DFT results

MnNi5 [Cmmm] by HSE06 hybrid DFT => cell volume 138.5 Å³, number of formula units Z 2, volume per atom 11.54 Å³
RbCdAs [P4/nmm] by DFT (PBEsol) => volume of the unit cell (Z = 2) 171.9 Å³, volume per atom 28.64 Å³
Zr2Al [I4/mcm] by DFT (PBEsol) => volume of the conventional unit cell (12 atoms) 244.5 Å³
CsAgTe [P4/nmm] by BEEF-vdW => volume of the unit cell (6 atoms) 228.5 Å³
Ca5Ni2Zn [I4/mcm] by DFT (PBE) => volume of the unit cell 847.4 Å³, number of atoms in the cell 32, volume per atom 26.48 Å³
LiPO2F2 (LiDFP) [P-42_1m] by rev-vdW-DF2 => volume of the unit cell 157.8 Å³, number of atoms in the cell 12, volume per atom 13.15 Å³
ReCoGe [P-62m] by HSE06 hybrid DFT (remark: doubtful) => unit cell volume 118.2 Å³, number of formula units Z 3
BaGePoO6 [P312] by r2SCAN+rVV10 => cell volume 138.2 Å³, number of atoms in the cell 9
Mn2Cr3GaS8 [R-3m] by MACE-MPA-0 (machine-learned potential) (remark: not the ground state) => unit cell volume (hexagonal axes) 801.6 Å³, number of atoms in the cell 42
SrYO2 [P2_1/m] by r2SCAN meta-GGA => unit cell volume 1502 Å³, number of formula units Z 20
BaBiCuTe3 [Cmcm] by PET-OMAD-S (machine-learned potential) => conventional cell volume 739.0 Å³, number of atoms in the cell 24
IrCo2GeSi2 [P4mm] by r2SCAN meta-GGA => conventional cell volume 71.30 Å³, number of formula units Z 1